Compound & Symmetry & Method & Remark & X-ray absorption cross section at the first maximum of the oxygen K edge from the Bethe–Salpeter equation [Mb] \\
\hline
holmium zirconium oxide (Ho$_{4}$Zr$_{3}$O$_{12}$) & P$\bar{1}$ & the Bethe-Salpeter equation for an X-ray absorption spectrum (on r2SCAN's bands) & at one of O's 6 sites & 1.96 \\
sodium strontium niobium oxide (NaSr$_{3}$NbO$_{6}$) & R$\bar{3}$c & the Bethe-Salpeter equation for an X-ray absorption spectrum (on r2SCAN's bands) & - & 1.40 \\